Computed values

## Zn3Rh4Fe in Pmmm
r2SCAN results
unit-cell volume: 106.6 Å³
number of atoms in the cell: 8
volume per atom: 13.32 Å³

## B4 zinc oxide
SevenNet-0 (machine-learned potential) results
unit-cell volume (4 atoms): 49.64 Å³

## Y2Hf3Si4 in P21/c
r2SCAN results
unit-cell volume (18 atoms): 352.4 Å³
volume per atom: 19.58 Å³

## PbAu5Ge in P4/mmm
LDA results
unit-cell volume: 132.5 Å³
number of atoms in the cell: 7

## C1b PtMnSb
PBE results
unit-cell volume: 241.9 Å³
number of formula units Z: 4

## AgNCO in R3m
LDA results
remark: doubtful: it relaxed to a cell whose proportions differ from the given one's by over 8%
unit-cell volume (hexagonal axes, Z = 3): 156.5 Å³

## BiInSe4 in P2/c
HSE06 results
unit-cell volume (Z = 2): 369.6 Å³

## SrRa2Cl6 in P-3m1
r2SCAN+rVV10 results
unit-cell volume (9 atoms): 292.7 Å³
volume per atom: 32.52 Å³

## SrZnOTe in P63mc
r2SCAN results
unit-cell volume (Z = 2): 187.8 Å³

## IrSrNaH6 in F-43m
PBEsol results
unit-cell volume: 404.2 Å³
number of atoms in the cell: 36

## RuNbSi in P-6m2
rev-vdW-DF2 results
unit-cell volume (3 atoms): 44.99 Å³

## PuSb (plutonium monoantimonide) in P4/mmm
OFR2 results
unit-cell volume (Z = 1): 51.52 Å³
volume per atom: 25.76 Å³

## NiRuW2 in Pmm2
r2SCAN-L results
unit-cell volume (Z = 1): 56.82 Å³

## TiCsTeSe in Cc
HSE06 results
unit-cell volume: 644.5 Å³
number of formula units Z: 4

## alpha-tin in Fd-3m
PBEsol results
unit-cell volume: 279.5 Å³
number of atoms in the cell: 8

## SnZn2Ag5 in Immm
r2SCAN results
unit-cell volume: 283.2 Å³
number of atoms in the cell: 16

## AlNbF8 in P-1
optB86b-vdW results
unit-cell volume: 267.0 Å³
number of atoms in the cell: 20

## Mn4Li3O8 in C2/m
r2SCAN+U results
unit-cell volume: 289.2 Å³
number of formula units Z: 2

## SnCdCuAgS4 in I-4
r2SCAN results
unit-cell volume (16 atoms): 364.7 Å³

## Au2CdI4 in P-42m
HSE06 results
unit-cell volume: 265.8 Å³
number of atoms in the cell: 7
volume per atom: 37.98 Å³

## ZnCdCaO3 in P21/m
LDA results
unit-cell volume: 139.9 Å³
number of formula units Z: 2

## TiPt3 in I4/mmm
MACE-MPA-0 (machine-learned potential) results
unit-cell volume (8 atoms): 123.3 Å³

## Ga4BSb5 in R3m
WC results
unit-cell volume (hexagonal axes): 808.3 Å³
number of atoms in the cell: 30

## ZnMg3O4 in P-43m
LDA results
unit-cell volume: 91.46 Å³
number of atoms in the cell: 8
volume per atom: 11.43 Å³